Cr2O8Sr3 (R-3m, No. 166)
functional: r²SCAN0
total magnetic moment: 2.00 μB/formula unit